Q: What does PBE give for Ba2CdGeO5 (Pmm2)?
A: The cell volume (Z = 1) is 156.9 Å³ and the volume per atom is 17.43 Å³.

Q: What does PBEsol give for LaPd3Si (P4mm)?
A: The cell volume (Z = 1) is 91.26 Å³.

Q: What does SevenNet-l3i5 (machine-learned potential) give for Al3CoTa2 (R-3m)?
A: The cell volume (hexagonal axes, 18 atoms) is 264.7 Å³ and the volume per atom is 14.70 Å³.

Q: What does PBEsol give for Al2As3Ga (P3m1)?
A: The cell volume is 137.9 Å³, the number of formula units Z is 1 and the volume per atom is 22.99 Å³.

Q: What does PBE give for S5SbTa (I4mm)?
A: The cell volume (Z = 2) is 488.3 Å³ and the volume per atom is 34.88 Å³.

Q: What does HSE06 give for As7Ga6In2Sb (Cm)?
A: The cell volume is 797.6 Å³, the number of atoms in the cell is 32 and the volume per atom is 24.93 Å³.

Task: estimate the HSEsol result for As2K2Zn (C2/c).
Answer: cell volume (20 atoms) 561.2 Å³

Task: estimate the r2SCAN+rVV10 result for Na3P2S6Cl (P1).
Answer: cell volume (Z = 1) 288.0 Å³

Q: What does PBEsol0 give for Fe2O6Sr (P-31m) (remark: not the ground state)?
A: The cell volume is 107.3 Å³ and the number of formula units Z is 1.

Task: estimate the r2SCAN result for AuFe2Mn2Zn (P4/nmm).
Answer: cell volume (12 atoms) 167.4 Å³ and volume per atom 13.95 Å³

Task: estimate the revPBE result for beta-K2SO4-type thallium selenate (remark: it relaxed far from the starting structure).
Answer: cell volume 884.0 Å³ and number of atoms in the cell 28

Q: What does r2SCAN+D3(BJ)-ATM give for tetragonal calcium titanate (I4/mcm)?
A: The cell volume (20 atoms) is 222.0 Å³.

Q: What does SevenNet-l3i5 (machine-learned potential) give for molybdenum monoarsenide (P63/mmc)?
A: The cell volume (4 atoms) is 65.39 Å³ and the volume per atom is 16.35 Å³.

Task: estimate the r2SCAN+D3(BJ) result for C6H4FNO (P21).
Answer: cell volume (26 atoms) 259.0 Å³

Task: estimate the r2SCAN result for AgSn2Y (P4/mmm).
Answer: cell volume 93.88 Å³ and number of formula units Z 1

Q: What does r2SCAN give for CoSi2Ta (Pnnm)?
A: The cell volume is 617.3 Å³ and the number of atoms in the cell is 48.